{"formula": "Sr3GeO", "sg": "Imma", "case": "holes", "xc": "r2SCAN + SOC", "remark": "The undoped crystal's own electrons and holes change the coefficient by 10 μV/K or more up to 10¹⁸ per cm³ at 600 K and up to 10¹⁹ at 900 K, and the second set's often at heavier doping and lower temperature too. Those values hang on the gap, and on giving electrons and holes the same relaxation time. r2SCAN usually makes a gap too narrow. HSE06 gives these bands a gap of 0.56 eV", "highest power factor over relaxation time (300 K) [×10¹⁰ W/(m K² s)]": 5.3, "highest power factor over relaxation time (600 K) [×10¹⁰ W/(m K² s)]": 17, "highest power factor over relaxation time (900 K) [×10¹⁰ W/(m K² s)]": 30}
{"formula": "ScGaS3", "sg": "Pnma", "case": "holes", "xc": "r2SCAN + SOC", "highest power factor over relaxation time (300 K) [×10¹⁰ W/(m K² s)]": 11, "highest power factor over relaxation time (600 K) [×10¹⁰ W/(m K² s)]": 26, "highest power factor over relaxation time (900 K) [×10¹⁰ W/(m K² s)]": 38}
{"formula": "Na3As-type lithium phosphide", "case": "holes", "xc": "HSE06 + SOC", "highest power factor over relaxation time (300 K) [×10¹⁰ W/(m K² s)]": 10, "highest power factor over relaxation time (600 K) [×10¹⁰ W/(m K² s)]": 28, "highest power factor over relaxation time (900 K) [×10¹⁰ W/(m K² s)]": 51}
{"formula": "rhombohedral CdGa4P4S", "sg": "R3m", "case": "holes", "xc": "r2SCAN + SOC", "highest power factor over relaxation time (300 K) [×10¹⁰ W/(m K² s)]": 6.0, "highest power factor over relaxation time (600 K) [×10¹⁰ W/(m K² s)]": 20, "highest power factor over relaxation time (900 K) [×10¹⁰ W/(m K² s)]": 39}
{"formula": "rhombohedral Ga4HgSb4Te", "sg": "R3m", "case": "holes", "xc": "r2SCAN + SOC", "remark": "The undoped crystal's own electrons and holes change the coefficient by 10 μV/K or more up to 10¹⁸ per cm³ at 300 K, up to 10¹⁹ at 600 K and up to 10¹⁹ at 900 K, and the second set's often at heavier doping and lower temperature too. Those values, of which some even have their sign reversed, hang on the gap, and on giving electrons and holes the same relaxation time. r2SCAN can close a real gap. HSE06 gives these bands a gap of 0.34 eV", "highest power factor over relaxation time (300 K) [×10¹⁰ W/(m K² s)]": 2.4, "highest power factor over relaxation time (600 K) [×10¹⁰ W/(m K² s)]": 8.1, "highest power factor over relaxation time (900 K) [×10¹⁰ W/(m K² s)]": 17}
{"formula": "monoclinic CdTe2Zn", "sg": "Cm", "case": "electron carriers", "xc": "HSE06 + SOC", "highest power factor over relaxation time (with a coefficient of at least 100 microvolt per K, 900 K) [×10¹⁰ W/(m K² s)]": 6.8}
{"formula": "tetragonal Ca2NSbSr", "sg": "P4/mmm", "case": "holes", "xc": "HSE06 + SOC", "highest power factor over relaxation time (with a coefficient of at least 100 microvolt per K, 600 K) [×10¹⁰ W/(m K² s)]": 10, "highest power factor over relaxation time (with a coefficient of at least 100 microvolt per K, 900 K) [×10¹⁰ W/(m K² s)]": 20}
{"formula": "trigonal Cu2HfP2", "sg": "P-3m1", "case": "electron carriers", "xc": "r2SCAN + SOC", "remark": "The undoped crystal's own electrons and holes change the coefficient by 10 μV/K or more up to 10²¹ per cm³ at 300 K, up to 10²¹ at 600 K and up to 10²¹ at 900 K, and the second set's often at heavier doping and lower temperature too. Those values hang on the overlap, and on giving electrons and holes the same relaxation time. r2SCAN can close a real gap", "highest power factor over relaxation time (300 K) [×10¹⁰ W/(m K² s)]": 0.37, "highest power factor over relaxation time (600 K) [×10¹⁰ W/(m K² s)]": 1.5, "highest power factor over relaxation time (900 K) [×10¹⁰ W/(m K² s)]": 3.4}
{"formula": "orthorhombic HgP2", "sg": "Pna21", "case": "holes", "xc": "HSE06 + SOC", "highest power factor over relaxation time (300 K) [×10¹⁰ W/(m K² s)]": 17, "highest power factor over relaxation time (600 K) [×10¹⁰ W/(m K² s)]": 50, "highest power factor over relaxation time (900 K) [×10¹⁰ W/(m K² s)]": 76}
{"formula": "Ca3Pb", "sg": "Pm-3m", "case": "holes", "xc": "r2SCAN + SOC", "remark": "The undoped crystal's own electrons and holes change the coefficient by 10 μV/K or more up to 10²⁰ per cm³ at 300 K, up to 10²¹ at 600 K and up to 10²¹ at 900 K, and the second set's often at heavier doping and lower temperature too. Those values, of which some even have their sign reversed, hang on the overlap, and on giving electrons and holes the same relaxation time. r2SCAN can close a real gap. HSE06 gives these bands no gap", "highest power factor over relaxation time (300 K) [×10¹⁰ W/(m K² s)]": 10, "highest power factor over relaxation time (600 K) [×10¹⁰ W/(m K² s)]": 11, "highest power factor over relaxation time (900 K) [×10¹⁰ W/(m K² s)]": 5.9}
{"formula": "Ag2MgSnSe4", "sg": "I-4", "case": "holes", "xc": "HSE06 + SOC", "highest power factor over relaxation time (with a coefficient of at least 100 microvolt per K, 300 K) [×10¹⁰ W/(m K² s)]": 7.3}
{"formula": "hexagonal hafnium disulfide", "sg": "P63/mmc", "case": "holes", "xc": "r2SCAN + SOC", "remark": "The undoped crystal's own electrons and holes change the coefficient by 10 μV/K or more up to 10¹⁸ per cm³ at 900 K, and the second set's often at heavier doping and lower temperature too. Those values hang on the gap, and on giving electrons and holes the same relaxation time. r2SCAN usually makes a gap too narrow. HSE06 gives these bands a gap of 1.82 eV", "highest power factor over relaxation time (300 K) [×10¹⁰ W/(m K² s)]": 27, "highest power factor over relaxation time (600 K) [×10¹⁰ W/(m K² s)]": 51, "highest power factor over relaxation time (900 K) [×10¹⁰ W/(m K² s)]": 72}